{"formula": "Dy₃CuSiS₇", "sg": "#173", "xc": "DFT (r2SCAN)", "stiffness matrix element C11 [GPa]": 139, "stiffness matrix element C12 [GPa]": 44.4, "stiffness matrix element C13 [GPa]": 57.0, "stiffness matrix element C33 [GPa]": 95.3, "stiffness matrix element C44 [GPa]": 41.5}
{"formula": "Ca₂Cu", "sg": "#12", "xc": "DFT (r2SCAN)", "stiffness matrix element C11 [GPa]": 40.8, "stiffness matrix element C12 [GPa]": 18.6, "stiffness matrix element C13 [GPa]": 16.5, "stiffness matrix element C22 [GPa]": 45.1, "stiffness matrix element C23 [GPa]": 19.2, "stiffness matrix element C33 [GPa]": 32.7}
{"formula": "Mg4In4Ga", "sg": "I4/mmm", "xc": "DFT (r2SCAN)", "stiffness matrix element C11 [GPa]": 65.6, "stiffness matrix element C12 [GPa]": 41.3, "stiffness matrix element C13 [GPa]": 33.0, "stiffness matrix element C33 [GPa]": 75.4, "stiffness matrix element C44 [GPa]": 12.5, "stiffness matrix element C66 [GPa]": 12.6}
{"formula": "(H₃O)UVO₆", "sg": "#14", "xc": "r2SCAN+rVV10", "stiffness matrix element C11 [GPa]": 43.8, "stiffness matrix element C12 [GPa]": 31.2, "stiffness matrix element C13 [GPa]": 30.4, "stiffness matrix element C22 [GPa]": 94.6, "stiffness matrix element C23 [GPa]": 40.7, "stiffness matrix element C33 [GPa]": 121}